## SrAu3Ga4 (P4/mmm, tetragonal)
r²SCAN results
intraband plasma frequency: 6.06 eV
rms electron group velocity at E_F: 9.31 ×10⁵ m/s
ρ_0λ product: 12.9 ×10⁻¹⁶ Ω m²
ħω_p,min: 4.44 eV
largest principal plasma frequency: 6.72 eV
figure of merit ρλ along the optimal transport axis: 10.4 ×10⁻¹⁶ Ω m²

## RhSn2 (I4/mcm), at 300 K
r²SCAN results
remark: metallic, and in good metals electrons carry most of the heat; the lattice part leaves out scattering by electrons, so may be too high
κ_e (Wiedemann–Franz, 300 K): 39 W/m·K
κ_L,a: 2.3 W/m·K
phonon thermal conductivity along b: 2.3 W/m·K
κ_L,c: 2.8 W/m·K

## Li3PuS3 (R-3)
r²SCAN results
electron mass m* in the basal (ab) plane: 9.4 mₑ
m_e* along c: 38 mₑ

## m-Ag2Mo2O7
r²SCAN results
C11: 124 GPa
C12: 59.8 GPa
C13: 49.0 GPa
C22: 89.7 GPa
C23: 52.6 GPa
C33: 77.2 GPa

## Mg3CdO2S2 (C2, monoclinic)
PBEsol results
remark: without LO-TO splitting
top zone-centre optical mode: 524 1/cm

## AgZnCl3 (C2/c)
r2SCAN+rVV10 results
energy above the hull (EAH): 15 meV/atom
crystal binding energy relative to isolated atoms: 2.87 eV/atom
crystal density: 3.98 g/cm^3

## MgHfAu2 (Fm-3m, cubic)
r²SCAN results
imaginary part of the interband dielectric function at 0.5 eV: 37
imaginary part of the interband dielectric function at 0.75 eV: 34
imaginary part of the interband dielectric function at 1 eV: 28
imaginary part of the interband dielectric function at 1.25 eV: 21
imaginary part of the interband dielectric function at 1.5 eV: 10
imaginary part of the interband dielectric function at 2 eV: 7.5

## SrAs (P-62m, hexagonal), oxygen incorporated on the arsenic sublattice, 4h site at (1/3, 2/3, 0.21), under growth conditions most favorable to the defect
r2SCAN+rVV10 with HSE06 band edges results
remark: further charges may be stable
formation energy for E_F in the middle of the band gap: 1.89 eV

## Mn3PS8 (R-3m, rhombohedral)
r2SCAN+rVV10 results
electron mass m* in the basal (ab) plane: 0.62 mₑ
m_e* along c: 33 mₑ

## Bi(0001) on HfO2(−111) (baddeleyite structure)
r2SCAN+rVV10 with HSE06 band edges results
Schottky barrier Φ_n: 2.03 eV

## LuInOSe2 (P4/nmm, tetragonal)
r²SCAN results
formation enthalpy: -1.95 eV/atom

## Cs2PdZnBr6 (I4/mmm)
PET-MAD-S 1.6 (machine-learned potential) results
min. optical phonon freq. at Γ (imag. as negative): -45.93 1/cm